With r2SCAN+rVV10, we obtain for HfWO4 (P2/c) a conventional cell volume of 140.0 Å³ and a number of formula units Z of 2. With PET-OMAD-S (machine-learned potential), we obtain for ZrSc2Pt3Zn3 (Amm2) a unit cell volume (18 atoms) of 303.6 Å³. With DFT-LDA, we obtain for TiMnRhSn (F-43m) a unit cell volume (Z = 4) of 226.3 Å³. With DFT (PBE), we obtain for NiAsP (Pmn21) a cell volume of 91.80 Å³ and a number of atoms in the cell of 6. Calculations on Ba2Ni4In3Ga (P-4m2) with DFT (PBEsol) yield a cell volume of 209.7 Å³ and a number of formula units Z of 1. With PET-MAD-S 1.6 (machine-learned potential), we obtain for ScSeS (C2/m) a unit cell volume of 271.2 Å³ and a number of formula units Z of 4. With r2SCAN meta-GGA, we obtain for AgSn (P6/mmm) a volume of the unit cell (6 atoms) of 143.6 Å³. Calculations on GaAlBAs3 (Imm2) with PBEsol+D3(BJ)-ATM yield a cell volume (12 atoms) of 228.1 Å³ and a volume per atom of 19.01 Å³. With HSEsol, we obtain for K3InP2 (Ibam) a unit-cell volume (Z = 4) of 737.3 Å³ and a volume per atom of 30.72 Å³. Calculations on Mg2TiSiO6 (R3) with DFT (PBEsol) yield a cell volume (hexagonal axes, 30 atoms) of 284.8 Å³. With r2SCAN meta-GGA, we obtain for C14 ZrFe2 (P63/mmc) a unit-cell volume (12 atoms) of 180.0 Å³. With r2SCAN meta-GGA, we obtain for Zr3C2 (C2/m) a volume of the unit cell of 314.9 Å³, a number of formula units Z of 4 and a volume per atom of 15.75 Å³.